Computed values

tetragonal Cd$_{2}$Hg$_{2}$Se$_{5}$Zn (#119), vacant Se site, site 2c at 0 0.5 0.25, in the growth that favours it most by r²SCAN+rVV10 with HSE06 band edges → formation energy with Fermi level in mid gap 0.75 eV
monoclinic In$_{2}$O$_{5}$Sr$_{2}$ (#12), vacant Sr site, in the growth that favours it most by r²SCAN with HSE06 band edges (remark: further charges may be stable) → formation energy with Fermi level in mid gap 1.82 eV
monoclinic dysprosium oxide, substitutional C on the O site, site 2a at 0 0 0, in the growth that favours it most by r²SCAN with HSE06 band edges → formation energy with Fermi level in mid gap 3.02 eV
HfZrO4 (P-4m2), Al on Zr's site, in the growth that favours it most by r²SCAN with HSE06 band edges → formation energy with Fermi level in mid gap 0.39 eV